First-principles data

- C₈H₃₀N₄O₁₂P₄ (P1̄): r²SCAN+rVV10 shifted to the HSE06 gap refractive index at 589 nm (at 29° from b) 1.62, refractive index at 589 nm (at 21° from a) 1.63, refractive index at 589 nm (at 46° from c) 1.65